Calculated properties

| Compound | Space group | System | Method | Enthalpy of solution of the dopant [eV] | Dopant solution energy at the solubility limit [eV] | Volume change per dopant atom [Å3] |
|---|---|---|---|---|---|---|
| Bi1 Ta24 W7 | Fmmm | Bi as a dilute alloying solute | r²SCAN | 1.35 | 1.35 | 8.0 |